{"formula": "P6/mmm YCo5(0001) on Cmcm TiSi2(010)", "xc": "r²SCAN+rVV10", "W_sep [J m-2]": 4.68, "shortest nearest-neighbour distance across the interface [angstrom]": 2.24, "contact potential difference Φ(film) − Φ(substrate) [eV]": -0.860}
{"formula": "film of hexagonal CdSe (0001)A on TlSbTe2 (0001)", "xc": "r²SCAN+rVV10", "W_sep [J m-2]": 0.43, "shortest nearest-neighbour distance across the interface [angstrom]": 3.02, "interface dipole Δ [eV]": 0.80}
{"formula": "CuAu (101)–MoO2 (−101) interface", "xc": "r²SCAN+rVV10", "W_sep [J m-2]": 0.80, "metal–substrate work of adhesion Wa (not exceeding 2σ_metal) [J m-2]": 0.80, "contact angle θ [°]": 115, "equilibrium interface separation deq [angstrom]": 2.03}
{"formula": "Bi (0001)–MgO (110) interface", "xc": "r²SCAN+rVV10", "remark": "this method failed a lab check: a work of adhesion's change between two substrates", "W_sep [J m-2]": 0.56, "metal–substrate work of adhesion Wa (not exceeding 2σ_metal) [J m-2]": 0.56, "contact angle θ [°]": 38, "experiment": "Bi on MgO: work of adhesion = 0.088 J/m² (single crystal, (100) face, 873 K, liquid metal, from contact angle)"}
{"formula": "film of hexagonal GaN (11-20) on AlGa3N4 (010) [wurtzite (11-20)]", "xc": "r²SCAN+rVV10", "W_sep [J m-2]": 4.53, "shortest nearest-neighbour distance across the interface [angstrom]": 1.89, "interface dipole Δ [eV]": 0.0946}
{"formula": "film of Hf2S (0001) on W2C (101)", "xc": "r²SCAN+rVV10", "W_sep [J m-2]": 5.22, "shortest nearest-neighbour distance across the interface [angstrom]": 2.24, "contact potential difference Φ(film) − Φ(substrate) [eV]": -0.358}
{"formula": "Fm-3m LaBi(100) on F-43m AlAs(110)", "xc": "r²SCAN+rVV10", "remark": "this method failed a lab check: work of separation", "W_sep [J m-2]": 0.652}
{"formula": "Fm-3m Au(110) on I4/mcm W5Si3(110)", "xc": "r²SCAN+rVV10", "W_sep [J m-2]": 3.18, "shortest nearest-neighbour distance across the interface [angstrom]": 2.48, "contact potential difference Φ(film) − Φ(substrate) [eV]": 0.37}
{"formula": "film of Tm2O2S (0001) on cubic ZrO2 (111)", "xc": "r²SCAN+rVV10", "W_sep [J m-2]": 2.39, "shortest nearest-neighbour distance across the interface [angstrom]": 2.22, "interface dipole Δ [eV]": -0.85}
{"formula": "Pd(001) on CuAlO2(01−12) (delafossite structure)", "xc": "r²SCAN+rVV10", "remark": "this method failed a lab check: a work of adhesion's change between two substrates", "W_sep [J m-2]": 1.44, "metal–substrate work of adhesion Wa (not exceeding 2σ_metal) [J m-2]": 1.44, "contact angle θ [°]": 108}
{"formula": "film of La2SiO5 (100) on AlF3 (11-20)", "xc": "r²SCAN+rVV10", "W_sep [J m-2]": 1.01, "shortest nearest-neighbour distance across the interface [angstrom]": 1.77, "interface dipole Δ [eV]": -2.95}
{"formula": "Fm-3m BaF2(110) on Fd-3m La2Zr2O7(110)", "xc": "r²SCAN+rVV10", "W_sep [J m-2]": 0.64, "shortest nearest-neighbour distance across the interface [angstrom]": 2.25, "interface dipole Δ [eV]": -0.90}
{"formula": "film of Al (100) on PdSi (011)", "xc": "r²SCAN+rVV10", "W_sep [J m-2]": 2.15, "shortest nearest-neighbour distance across the interface [angstrom]": 2.41, "contact potential difference Φ(film) − Φ(substrate) [eV]": -0.522}
{"formula": "film of AgInTe2 (001) on SiGe (110)", "xc": "r²SCAN+rVV10", "W_sep [J m-2]": 1.31, "shortest nearest-neighbour distance across the interface [angstrom]": 2.42, "interface dipole Δ [eV]": 0.45}
{"formula": "film of body-centered cubic W (111) on hexagonal BN (0001)", "xc": "r²SCAN+rVV10", "remark": "this method failed a lab check: work of separation", "W_sep [J m-2]": 0.47}
{"formula": "Fm-3m Li2Te(110) on F-43m BN(110)", "xc": "r²SCAN+rVV10", "W_sep [J m-2]": 0.28, "shortest nearest-neighbour distance across the interface [angstrom]": 2.18, "interface dipole Δ [eV]": 0.64}
{"formula": "film of CoSi2 (110) on cubic CdSe (110)", "xc": "r²SCAN+rVV10", "remark": "this method failed a lab check: work of separation", "W_sep [J m-2]": 1.03}
{"formula": "film of CoS2 (100) on PtSb (10-10)", "xc": "r²SCAN+rVV10", "W_sep [J m-2]": 0.61, "shortest nearest-neighbour distance across the interface [angstrom]": 2.75, "contact potential difference Φ(film) − Φ(substrate) [eV]": 0.19}
{"formula": "film of Ta2GaC (0001) on LaCuO3 (11-20)", "xc": "r²SCAN+rVV10", "W_sep [J m-2]": 6.33, "shortest nearest-neighbour distance across the interface [angstrom]": 1.91, "contact potential difference Φ(film) − Φ(substrate) [eV]": -0.923}
{"formula": "film of MoB (001) on cubic TaN (100)", "xc": "r²SCAN+rVV10", "W_sep [J m-2]": 4.17, "shortest nearest-neighbour distance across the interface [angstrom]": 2.38, "contact potential difference Φ(film) − Φ(substrate) [eV]": 1.57}
{"formula": "I4/mcm CuAl2(101) on P42/mcm AgTaF6(001)", "xc": "r²SCAN+rVV10", "remark": "this method failed a lab check: work of separation", "W_sep [J m-2]": 1.01}
{"formula": "film of Yb3Si5 (10-10) on cubic TaN (100)", "xc": "r²SCAN+rVV10", "W_sep [J m-2]": 1.99, "shortest nearest-neighbour distance across the interface [angstrom]": 2.66, "contact potential difference Φ(film) − Φ(substrate) [eV]": 1.19}
{"formula": "film of CdTe (111)B on Lu2SiO5 (11-1)", "xc": "r²SCAN+rVV10", "W_sep [J m-2]": 0.85, "shortest nearest-neighbour distance across the interface [angstrom]": 2.21, "interface dipole Δ [eV]": 1.18}
{"formula": "film of Bi2Ti4O11 (201) on CaF2 (111)", "xc": "r²SCAN+rVV10", "W_sep [J m-2]": 0.818, "shortest nearest-neighbour distance across the interface [angstrom]": 1.96, "interface dipole Δ [eV]": 0.845}
{"formula": "Fm-3m TaC(100) on F-43m BeSe(110), fit 2", "xc": "r²SCAN+rVV10", "remark": "this method failed a lab check: work of separation", "W_sep [J m-2]": 0.450}
{"formula": "film of Cu3Sn (001) on Be2C (111), fit 2", "xc": "r²SCAN+rVV10", "remark": "this method failed a lab check: work of separation", "W_sep [J m-2]": 0.712}
{"formula": "film of Cu3Al (100) on ZnCO3 (10-14)", "xc": "r²SCAN+rVV10", "remark": "this method failed a lab check: work of separation", "W_sep [J m-2]": 0.56}
{"formula": "Fm-3m Pd(100) on Fd-3m ZnAl2S4(100)", "xc": "r²SCAN+rVV10", "remark": "this method failed a lab check: work of separation", "W_sep [J m-2]": 2.16}
{"formula": "film of TiO2 (101) (P4_2/mnm) on WS2 (0001)", "xc": "r²SCAN+rVV10", "W_sep [J m-2]": 0.368, "shortest nearest-neighbour distance across the interface [angstrom]": 2.91, "interface dipole Δ [eV]": 0.227}
{"formula": "film of SrTiO3 (100) on YN (100)", "xc": "r²SCAN+rVV10", "W_sep [J m-2]": 1.32, "shortest nearest-neighbour distance across the interface [angstrom]": 2.00, "interface dipole Δ [eV]": 1.49}
{"formula": "Pb (111)–TaN-terminated Ta2N (−12−11) interface", "xc": "r²SCAN+rVV10", "W_sep [J m-2]": 1.91, "metal–substrate work of adhesion Wa (not exceeding 2σ_metal) [J m-2]": 0.93, "contact angle θ [°]": 0, "equilibrium interface separation deq [angstrom]": 2.41}
{"formula": "film of YF3 (101) on CaF2 (111)", "xc": "r²SCAN+rVV10", "W_sep [J m-2]": 0.816, "shortest nearest-neighbour distance across the interface [angstrom]": 2.21, "interface dipole Δ [eV]": 0.553}